Calculations on monoclinic Ta2MoTe6 [C2/m] with r2SCAN+rVV10 yield a mean Ta Bader volume of 15.2 Å^3, a mean Mo Bader volume of 16.8 Å^3 and a mean Te Bader volume of 32.6 Å^3.
Calculations on GeP2 [Pbam] with r2SCAN+rVV10 yield a mean Ge Bader volume of 15.9 Å^3 and a mean P Bader volume of 23.9 Å^3.